MS-PBEl predicts that CrCoNi2 (P4/mmm) has a unit cell volume (4 atoms) of 43.43 Å³.
vdW-DF-C09 predicts that NaLi2YSb2 (P-3m1) has a unit cell volume (Z = 1) of 133.9 Å³.
DFT (PBE) predicts that Ca4ZnBi (P4mm) has a volume of the conventional unit cell of 197.0 Å³ and a number of atoms in the cell of 6.
r2SCAN meta-GGA gives GaAlAsSb (Pmc21) a conventional cell volume (8 atoms) of 207.0 Å³ and a volume per atom of 25.88 Å³.